Ni3Sb/silicon(001) stack by DFT-r2SCAN → interface energy -0.60 J/m²
gold/indium phosphide (001) stack by DFT-r2SCAN → interface energy 0.418 J/m²